First-principles data

At the r2SCAN with spin–orbit coupling level, holes in magnesium mercury selenide Mg<sub>2</sub>HgSe<sub>3</sub> in Cc shows a max. power factor/τ (T = 300 K) of 10 ×10¹⁰ W/(m K² s), a max. power factor/τ (T = 600 K) of 24 ×10¹⁰ W/(m K² s) and a max. power factor/τ (T = 900 K) of 34 ×10¹⁰ W/(m K² s). At the HSE06 with spin–orbit coupling level, electrons in Ca2Nb2O7 in P21 shows a largest ratio of power factor to scattering time at room temperature with a thermopower of at least 100 μV/K in magnitude of 4.5 ×10¹⁰ W/(m K² s). At the HSE06 hybrid DFT level, holes in SmNbO4 in C2/c shows a max. power factor/τ (T = 300 K) of 12 ×10¹⁰ W/(m K² s), a max. power factor/τ (T = 600 K) of 26 ×10¹⁰ W/(m K² s) and a max. power factor/τ (T = 900 K) of 34 ×10¹⁰ W/(m K² s). At the r2SCAN with spin–orbit coupling level, electrons in LaP5 in P21/m (remark: The undoped crystal's own electrons and holes change the coefficient by 10 μV/K or more up to 10¹⁸ per cm³ at 300 K, up to 10¹⁹ at 600 K and up to 10²⁰ at 900 K, and the second set's often at heavier doping and lower temperature too. Those values hang on the gap, and on giving electrons and holes the same relaxation time. r2SCAN usually makes a gap too narrow. HSE06 gives these bands a gap of 0.61 eV) shows a max. power factor/τ (T = 300 K) of 9.4 ×10¹⁰ W/(m K² s), a max. power factor/τ (T = 600 K) of 22 ×10¹⁰ W/(m K² s) and a max. power factor/τ (T = 900 K) of 32 ×10¹⁰ W/(m K² s). According to HSE06 with spin–orbit coupling, n-type conduction in yttrium copper hafnium sulfide YCuHfS<sub>4</sub> in Imma has a max. power factor/τ (T = 300 K) of 2.5 ×10¹⁰ W/(m K² s), a max. power factor/τ (T = 600 K) of 9.9 ×10¹⁰ W/(m K² s) and a max. power factor/τ (T = 900 K) of 22 ×10¹⁰ W/(m K² s). According to r2SCAN with spin–orbit coupling, n-type conduction in magnesium tin oxide Mg<sub>2</sub>SnO<sub>4</sub> in Pbam has a max. power factor/τ (T = 600 K) of 6.6 ×10¹⁰ W/(m K² s) and a max. power factor/τ (T = 900 K) of 12 ×10¹⁰ W/(m K² s). According to HSE06 with spin–orbit coupling, holes in Ag(XeF<sub>2</sub>)<sub>2</sub>(PF<sub>6</sub>) in I4/mcm has a max. power factor/τ (T = 300 K) of 18 ×10¹⁰ W/(m K² s), a max. power factor/τ (T = 600 K) of 31 ×10¹⁰ W/(m K² s) and a max. power factor/τ (T = 900 K) of 38 ×10¹⁰ W/(m K² s). At the r2SCAN with spin–orbit coupling level, holes in hexagonal WSi<sub>2</sub> (remark: The undoped crystal's own electrons and holes change the coefficient by 10 μV/K or more up to 10¹⁹ per cm³ at 300 K, up to 10²⁰ at 600 K and up to 10²⁰ at 900 K, and the second set's often at heavier doping and lower temperature too. Those values, of which some even have their sign reversed, hang on the gap, and on giving electrons and holes the same relaxation time. HSE06 gives these bands a gap of 0.41 eV) shows a max. power factor/τ (T = 300 K) of 9.7 ×10¹⁰ W/(m K² s), a max. power factor/τ (T = 600 K) of 35 ×10¹⁰ W/(m K² s) and a max. power factor/τ (T = 900 K) of 64 ×10¹⁰ W/(m K² s). According to HSE06 with spin–orbit coupling, holes in CsMo3S3 in P63/m has a max. power factor/τ (T = 600 K) of 1.7 ×10¹⁰ W/(m K² s) and a max. power factor/τ (T = 900 K) of 0.61 ×10¹⁰ W/(m K² s). According to r2SCAN with spin–orbit coupling, holes in SrAg2F8 in I422 has a max. power factor/τ (T = 300 K) of 12 ×10¹⁰ W/(m K² s), a max. power factor/τ (T = 600 K) of 23 ×10¹⁰ W/(m K² s) and a max. power factor/τ (T = 900 K) of 25 ×10¹⁰ W/(m K² s). At the HSE06 with spin–orbit coupling level, n-type conduction in K<sub>2</sub>Al<sub>2</sub>O<sub>3</sub>F<sub>2</sub> in C2/m shows a max. power factor/τ (T = 300 K) of 2.9 ×10¹⁰ W/(m K² s), a max. power factor/τ (T = 600 K) of 8.2 ×10¹⁰ W/(m K² s) and a max. power factor/τ (T = 900 K) of 15 ×10¹⁰ W/(m K² s). At the r2SCAN with spin–orbit coupling level, electrons in Sr5Ge2N6 in C2/c shows a max. power factor/τ (T = 300 K) of 2.2 ×10¹⁰ W/(m K² s), a max. power factor/τ (T = 600 K) of 6.1 ×10¹⁰ W/(m K² s) and a max. power factor/τ (T = 900 K) of 10 ×10¹⁰ W/(m K² s). According to r2SCAN with spin–orbit coupling, n-type conduction in zirconium tin telluride ZrSnTe<sub>4</sub> in Cmc2<sub>1</sub> (remark: The undoped crystal's own electrons and holes change the coefficient by 10 μV/K or more up to 10¹⁹ per cm³ at 600 K and up to 10²⁰ at 900 K, and the second set's often at heavier doping and lower temperature too. Those values, of which some even have their sign reversed, hang on the gap, and on giving electrons and holes the same relaxation time. r2SCAN usually makes a gap too narrow. HSE06 gives these bands a gap of 0.50 eV) has a max. power factor/τ (T = 300 K) of 7.7 ×10¹⁰ W/(m K² s), a max. power factor/τ (T = 600 K) of 17 ×10¹⁰ W/(m K² s) and a max. power factor/τ (T = 900 K) of 23 ×10¹⁰ W/(m K² s). At the HSE06 with spin–orbit coupling level, electrons in ilmenite AgSbO3 in R-3 shows a max. power factor/τ (T = 300 K) of 2.2 ×10¹⁰ W/(m K² s), a max. power factor/τ (T = 600 K) of 6.1 ×10¹⁰ W/(m K² s) and a max. power factor/τ (T = 900 K) of 11 ×10¹⁰ W/(m K² s). At the r2SCAN with spin–orbit coupling level, electrons in Ba3CrN3 in P63/m (remark: The undoped crystal's own electrons and holes change the coefficient by 10 μV/K or more up to 10²⁰ per cm³ at 300 K, up to 10²¹ at 600 K and up to 10²¹ at 900 K, and the second set's often at heavier doping and lower temperature too. Those values hang on the overlap, and on giving electrons and holes the same relaxation time. r2SCAN can close a real gap. HSE06 gives these bands no gap) shows a max. power factor/τ (T = 300 K) of 0.64 ×10¹⁰ W/(m K² s), a max. power factor/τ (T = 600 K) of 1.4 ×10¹⁰ W/(m K² s) and a max. power factor/τ (T = 900 K) of 2.5 ×10¹⁰ W/(m K² s). According to HSE06 with spin–orbit coupling, n-type conduction in ordered Mg<sub>0.4</sub>Cd<sub>0.6</sub>Te<sub>0.2</sub>S<sub>0.8</sub> in I-4m2 has a max. power factor/τ (T = 300 K) of 1.8 ×10¹⁰ W/(m K² s), a max. power factor/τ (T = 600 K) of 4.9 ×10¹⁰ W/(m K² s) and a max. power factor/τ (T = 900 K) of 8.8 ×10¹⁰ W/(m K² s). According to HSE06 with spin–orbit coupling, holes in BaLaAuSeS2 in Cmcm has a largest ratio of power factor to scattering time at room temperature with a thermopower of at least 100 μV/K in magnitude of 9.0 ×10¹⁰ W/(m K² s). At the r2SCAN with spin–orbit coupling level, holes in andalusite (Al<sub>2</sub>SiO<sub>5</sub>) shows a max. power factor/τ (T = 300 K) of 9.9 ×10¹⁰ W/(m K² s), a max. power factor/τ (T = 600 K) of 17 ×10¹⁰ W/(m K² s) and a max. power factor/τ (T = 900 K) of 18 ×10¹⁰ W/(m K² s). At the r2SCAN with spin–orbit coupling level, holes in stannite Ag<sub>2</sub>CdSnS<sub>4</sub> (remark: The undoped crystal's own electrons and holes change the coefficient by 10 μV/K or more up to 10¹⁸ per cm³ at 600 K and up to 10¹⁹ at 900 K, and the second set's often at heavier doping and lower temperature too. Those values, of which some even have their sign reversed, hang on the gap, and on giving electrons and holes the same relaxation time. r2SCAN usually makes a gap too narrow. HSE06 gives these bands a gap of 1.31 eV) shows a max. power factor/τ (T = 300 K) of 13 ×10¹⁰ W/(m K² s), a max. power factor/τ (T = 600 K) of 39 ×10¹⁰ W/(m K² s) and a max. power factor/τ (T = 900 K) of 59 ×10¹⁰ W/(m K² s). At the r2SCAN with spin–orbit coupling level, n-type conduction in yttrium scandium sulfide YSc<sub>3</sub>S<sub>6</sub> in P2<sub>1</sub>/m (remark: The undoped crystal's own electrons and holes change the coefficient by 10 μV/K or more up to 10¹⁸ per cm³ at 900 K, and the second set's often at heavier doping and lower temperature too. Those values hang on the gap, and on giving electrons and holes the same relaxation time. r2SCAN usually makes a gap too narrow. HSE06 gives these bands a gap of 1.55 eV) shows a max. power factor/τ (T = 300 K) of 4.7 ×10¹⁰ W/(m K² s), a max. power factor/τ (T = 600 K) of 10 ×10¹⁰ W/(m K² s) and a max. power factor/τ (T = 900 K) of 14 ×10¹⁰ W/(m K² s). According to HSE06 with spin–orbit coupling, electrons in Sr2SnTe2S2 in P21/m has a max. power factor/τ (T = 300 K) of 6.2 ×10¹⁰ W/(m K² s), a max. power factor/τ (T = 600 K) of 18 ×10¹⁰ W/(m K² s) and a max. power factor/τ (T = 900 K) of 34 ×10¹⁰ W/(m K² s). At the r2SCAN with spin–orbit coupling level, n-type conduction in AgIn<sub>2</sub>AsS<sub>2</sub> in I-4m2 (remark: The undoped crystal's own electrons and holes change the coefficient by 10 μV/K or more up to 10¹⁸ per cm³ at 600 K and up to 10¹⁹ at 900 K, and the second set's often at heavier doping and lower temperature too. Those values hang on the gap, and on giving electrons and holes the same relaxation time. r2SCAN usually makes a gap too narrow. HSE06 gives these bands a gap of 0.77 eV) shows a largest ratio of power factor to scattering time at 900 K with a thermopower of at least 100 μV/K in magnitude of 5.2 ×10¹⁰ W/(m K² s). According to r2SCAN with spin–orbit coupling, holes in barium lutetium oxide BaLu<sub>2</sub>O<sub>4</sub> in Fd-3m has a max. power factor/τ (T = 300 K) of 22 ×10¹⁰ W/(m K² s), a max. power factor/τ (T = 600 K) of 24 ×10¹⁰ W/(m K² s) and a max. power factor/τ (T = 900 K) of 22 ×10¹⁰ W/(m K² s). At the HSE06 with spin–orbit coupling level, holes in half-Heusler HfIrSb shows a max. power factor/τ (T = 300 K) of 6.8 ×10¹⁰ W/(m K² s), a max. power factor/τ (T = 600 K) of 22 ×10¹⁰ W/(m K² s) and a max. power factor/τ (T = 900 K) of 49 ×10¹⁰ W/(m K² s).